r2SCAN+U predicts that the (10-10) face of MnSnVF6 in P-31c (half a layer of Sn2F4 termination above MnV) has a magnetic moment within the atomic spheres of the uppermost Mn atoms of 4.08 μB and a magnetic moment within the atomic spheres of the uppermost V atoms of 2.20 μB.
r2SCAN+U predicts that the (100) face of RbVF4·2H2O in C2/c (half a layer of Rb termination above H) has a magnetic moment within the atomic spheres of the uppermost V atoms of 1.51 μB.
DFT (r2SCAN) predicts that the (100) face of Np2Co2In in P4/mbm (Np termination above Co) has a magnetic moment within the atomic spheres of the uppermost Np atoms of 3.82 μB and a magnetic moment within the atomic spheres of the uppermost Co atoms of 1.54 μB.
DFT (r2SCAN) gives the (0001) face of BiRuSbO6 in P-31c (half a layer of Bi termination above 3 O) a magnetic moment within the atomic spheres of the uppermost Ru atoms of 1.04 μB.
r2SCAN+rVV10 predicts that the (001) face of RbFeS2 in Immm (Rb termination above S) has a magnetic moment within the atomic spheres of the uppermost Fe atoms of 3.23 μB.
r2SCAN+rVV10 predicts that the (111) surface of C18H32MnN2O8P2 in P-1 (ending in half a plane of H over H) has a magnetic moment within the atomic spheres of the uppermost Mn atoms of 4.15 μB.
r2SCAN+U gives the (310) face of magnesioferrite (MgFe2O4) (half a layer of FeO2 termination above O) a magnetic moment within the atomic spheres of the uppermost Fe atoms of 3.65 μB.
DFT (r2SCAN) predicts that the (201) surface of Ag2CuF4 in Cmmm (ending in F over Ag2CuF2) has a magnetic moment within the atomic spheres of the uppermost Cu atoms of 0.74 μB.
DFT (r2SCAN) gives the (101) face of GdRu2Ge2 in I4/mmm (half a layer of Gd termination above Ru) a magnetic moment within the atomic spheres of the uppermost Gd atoms of 7.10 μB.
r2SCAN+rVV10 gives the (10-1) surface of C5H10CuO6 in P21 (ending in H (out of H3O4) over H2O4 (out of H3O4) and H) a magnetic moment within the atomic spheres of the uppermost Cu atoms of 0.65 μB.